Computed values

BeZn<sub>3</sub>Te<sub>4</sub> (space group P3m1, No. 156)
functional: r2SCAN
volume of the conventional unit cell (Z = 1): 216.9 Å³